{"compound": "Al₂Si₂O₇", "space_group": "C2/c", "method": "DFT (r2SCAN)", "volume of the unit cell [Å³]": 462.0, "number of formula units Z": 4, "volume per atom [Å³]": 10.50}
{"compound": "Ba2ZnO3", "space_group": "Immm", "method": "r²SCAN+rVV10", "cell volume [Å³]": 207.8, "number of formula units Z": 2}
{"compound": "V₂Al", "space_group": "Cmcm", "method": "r²SCAN+D3(BJ)-ATM", "unit-cell volume (Z = 4) [Å³]": 164.2}
{"compound": "V₁₂As₃P", "space_group": "Fm3̄", "method": "SG4", "unit-cell volume [Å³]": 806.2, "number of formula units Z": 4}
{"compound": "Ti5N4", "space_group": "R-3m", "method": "DFT (r2SCAN)", "cell volume (hexagonal axes, Z = 3) [Å³]": 283.5}
{"compound": "Cs2MgPbSe4", "space_group": "I-42m", "method": "r²SCAN+rVV10", "unit cell volume (16 atoms) [Å³]": 526.1}
{"compound": "BaPtGa₃", "space_group": "I4mm", "method": "DFT (PBEsol)", "unit cell volume [Å³]": 212.5, "number of formula units Z": 2}
{"compound": "Ca₁₆IrSi₇O₃₂", "space_group": "Cm", "method": "DFT (r2SCAN)", "cell volume [Å³]": 1555, "number of formula units Z": 2, "volume per atom [Å³]": 13.88}
{"compound": "Ag₃AuIn₄Sn₄", "space_group": "P4̄3m", "method": "DFT (r2SCAN)", "unit-cell volume [Å³]": 296.5, "number of formula units Z": 1}
{"compound": "Cs₃MnBr₅", "space_group": "I4/mcm", "method": "DFT-LDA", "unit cell volume [Å³]": 1282, "number of atoms in the cell": 36}
{"compound": "SnGe₂Te₃", "space_group": "Cm", "method": "PET-OMat-S (machine-learned potential)", "unit cell volume [Å³]": 364.2, "number of atoms in the cell": 12}
{"compound": "In₂Se₅", "space_group": "I4/m", "method": "DFT (PBEsol)", "volume of the conventional unit cell (Z = 2) [Å³]": 372.0}
{"compound": "Pt₂ZnCu₅", "space_group": "I4/mmm", "method": "SOGGA", "unit cell volume (16 atoms) [Å³]": 198.3, "volume per atom [Å³]": 12.39}
{"compound": "cubic NiP2", "space_group": "Pa-3", "method": "DFT (r2SCAN)", "unit cell volume (12 atoms) [Å³]": 161.0, "volume per atom [Å³]": 13.42}
{"compound": "BaCuB₂O₅", "space_group": "C2", "method": "r²SCAN+rVV10", "unit-cell volume [Å³]": 231.7, "number of formula units Z": 2, "volume per atom [Å³]": 12.87}
{"compound": "CoAg2Cu", "space_group": "P4/mmm", "method": "DFT (PBEsol)", "volume of the unit cell (4 atoms) [Å³]": 55.51}
{"compound": "TaW₇", "space_group": "P4/mmm", "method": "DFT (r2SCAN)", "unit cell volume [Å³]": 129.0, "number of atoms in the cell": 8}
{"compound": "Li2FeSiO4", "space_group": "P21/c", "method": "r²SCAN+U", "unit cell volume (Z = 4) [Å³]": 333.8, "volume per atom [Å³]": 10.43}
{"compound": "Zr₅Ga₃C", "space_group": "P6₃/mcm", "method": "DFT (r2SCAN)", "volume of the unit cell (Z = 2) [Å³]": 328.9}
{"compound": "CdHg3Te4", "space_group": "I-42m", "method": "Stillinger-Weber (force field)", "unit cell volume [Å³]": 540.3, "number of formula units Z": 2, "volume per atom [Å³]": 33.77}
{"compound": "Na₃MgPd₂Cd₄", "space_group": "P4/mbm", "method": "DFT (r2SCAN)", "cell volume (20 atoms) [Å³]": 438.0}
{"compound": "Mg₂GaSbN₄", "space_group": "Pc", "method": "DFT (r2SCAN)", "volume of the conventional unit cell (16 atoms) [Å³]": 206.1}
{"compound": "Mg₄Zn₃CdIn₄", "space_group": "P4̄3m", "method": "DFT (PBEsol)", "unit-cell volume [Å³]": 265.3, "number of formula units Z": 1}
{"compound": "InBr (indium(I) bromide)", "space_group": "Cmcm", "method": "DFT (PBE)", "unit cell volume (Z = 4) [Å³]": 273.7}
{"compound": "Zr2Ta2SiGe", "space_group": "Cmcm", "method": "r²SCAN+D3(BJ)-ATM", "cell volume [Å³]": 437.2, "number of formula units Z": 4}
{"compound": "AlVTe₂O₈", "space_group": "P2₁/c", "method": "BLYP", "unit cell volume [Å³]": 720.0, "number of atoms in the cell": 48}
{"compound": "RuAl₂", "space_group": "I4/mmm", "method": "DFT (r2SCAN)", "unit cell volume [Å³]": 82.31, "number of atoms in the cell": 6, "volume per atom [Å³]": 13.72}
{"compound": "RuRhGa2", "space_group": "P4/mmm", "method": "PET-OMAD-S (machine-learned potential)", "cell volume (Z = 1) [Å³]": 53.18}
{"compound": "Rb2CaBr4", "space_group": "C2/m", "method": "DFT (r2SCAN)", "unit cell volume [Å³]": 497.9, "number of formula units Z": 2}
{"compound": "AgAlO₂ (silver aluminate)", "space_group": "P6₃/mmc", "method": "DFT-LDA", "cell volume (8 atoms) [Å³]": 85.65}
{"compound": "Li₂ZnGeSe₄", "space_group": "Pmn2₁", "method": "PET-OMAD-S (machine-learned potential)", "volume of the unit cell [Å³]": 365.9, "number of formula units Z": 2}
{"compound": "infinite-layer CaCuO₂", "method": "DFT (PBE)", "unit cell volume (Z = 1) [Å³]": 48.53}